r²SCAN run on orthorhombic Zn5NbTi6 in Cmmm, No. 65 finished: mean Bader basin volume (Ti) = 12.0 Å³, mean Bader basin volume (Nb) = 21.4 Å³, mean Bader basin volume (Zn) = 19.0 Å³
r²SCAN run on monoclinic CuPt3Pd6 in P21/m, No. 11 finished: states at the Fermi level = 1.40 per eV per atom
r²SCAN run on orthorhombic TaAgS3 in Pnma, No. 62 finished: energy above hull = 32 meV/atom, cohesive energy = 4.72 eV/atom, density = 5.55 g/cm³, formation energy with spin-orbit coupling = -0.776 eV/atom; vs experimental value: TaAgS3 (phase not stated): density 6.82 g/cm³ (orthorhombic, layered)
r²SCAN run on orthorhombic zirconium molybdate (ZrMo2O8) in Pmn21, No. 31 finished: rms displacement at 298 K (Zr, a) = 0.081 Å, rms displacement at 298 K (Zr, b) = 0.095 Å, rms displacement at 298 K (Zr, c) = 0.085 Å, rms displacement at 298 K (Mo, a) = 0.100 Å, rms displacement at 298 K (Mo, b) = 0.099 Å, rms displacement at 298 K (Mo, c) = 0.101 Å
HSE run on monoclinic Pu2PbKBr8 in P2/m, No. 10 finished: theoretical least direct gap = 0.11 eV
r2SCAN+U run on ScVSbO6 in C2/c, at 600 K finished: frequency below which heat is carried (50%) = 76 cm-1, frequency below which heat is carried (90%) = 245 cm-1
r²SCAN run on Y2NiAuC in P4/mmm finished: states at Fermi level with spin-orbit coupling = 0.67 per eV per atom
r²SCAN run on B2 AuCd in Pm-3m finished: shear modulus = 15 GPa, Young's modulus = 42 GPa
r2SCAN+rVV10 run on trigonal NpAgKBr6 in P-31c, No. 163 finished: energy above hull = 26 meV/atom, cohesive energy = 3.44 eV/atom, density = 4.60 g/cm³, formation energy with spin-orbit coupling = -1.442 eV/atom
r²SCAN run on bertrandite (Be4Si2O9H2) finished: elastic constant (C11) = 227 GPa, elastic constant (C12) = 7.3 GPa, elastic constant (C13) = 25.0 GPa, elastic constant (C22) = 143 GPa, elastic constant (C23) = 13.4 GPa, elastic constant (C33) = 240 GPa
HSE run on cubic MoTi7N8 in Fm-3m, No. 225 finished: theoretical band gap = 0.00 eV
r2SCAN+U run on orthorhombic Cs3VCl6·4H2O in Immm, No. 71 finished: Curie Weiss temperature = -0.42 K
r2SCAN+rVV10 run on Ge15As17Sb5Te63 glass (remark: a learned potential made the glass; this method failed its lab check; its conductivities tend to be low) finished: Allen-Feldman thermal conductivity (600 K) = 0.130 W/(m K)
r2SCAN+D3(BJ) run on MgO in Fm-3m, +4.5% shear strain between [001] and [110] finished: lowest optical phonon at the zone centre (negative if imaginary) = 409.5 cm⁻¹, mean electronic relative permittivity = 2.989, long-wavelength refractive index (mean over directions) = 1.729; vs experimental value: unstrained MgO (Fm-3m): electronic permittivity 3 (from n squared), refractive index 1.73 (at 589 nm)
r²SCAN run on tetragonal RuFe3 in P4/mmm, No. 123 finished: electrons per atom (filled shells, Fe 3d) = 6.7, band centre from the Fermi level (filled shells, Fe 3d) = -2.70 eV, electrons per atom (filled shells, Ru 4d) = 7.4, band centre from the Fermi level (filled shells, Ru 4d) = -2.75 eV
r²SCAN run on GaSnO2F in P4mm finished: elastic constant (C11) = 165 GPa, elastic constant (C12) = 133 GPa, elastic constant (C13) = 30.7 GPa, elastic constant (C33) = 37.7 GPa, elastic constant (C44) = 31.7 GPa, elastic constant (C66) = 116 GPa
r²SCAN run on orthorhombic calcium ruthenium trioxide (CaRuO3) in Pnma, No. 62, for T = 600 K (remark: metallic, and in good metals electrons carry most of the heat; the lattice part leaves out scattering by electrons, so may be too high) finished: lattice thermal conductivity (a) = 4.5 W/(m K), lattice thermal conductivity (b) = 4.3 W/(m K), lattice thermal conductivity (c) = 4.0 W/(m K)
r2SCAN+D3(BJ) run on montroydite (mercuric oxide) finished: electron effective mass = 1.17 electron masses
r²SCAN run on La2RhCu3Sb4 in P-4m2 finished: reflectance (450 nm) = 48 %, reflectance (550 nm) = 51 %, reflectance (633 nm) = 54 %, reflectance (650 nm) = 55 %
r2SCAN+rVV10 run on monoclinic C4H6CdO2S4 in C2/c, No. 15 finished: formation energy = -0.28 eV per atom
r²SCAN run on tetragonal Co2YGeB in I4mm, No. 107 finished: quadrupole coupling size (B) = 1.31 MHz, highest NQR line (B) = 0.654 MHz
HSE06 + spin-orbit coupling run on MgHgSn2P4 in I-4 finished: undoped Seebeck coefficient (a, 900 K) = -471 μV/K, undoped Seebeck coefficient (c, 900 K) = -409 μV/K
r²SCAN run on CsLa3F10 in Fm-3m finished: electron effective mass = 6.00 electron masses
r2SCAN+rVV10 run on orthorhombic MnCoTe in Cmcm, No. 63 finished: layer thickness between outermost nuclei = 5.64 Å, layer spacing in the crystal = 8.63 Å, shortest contact between layers = 3.99 Å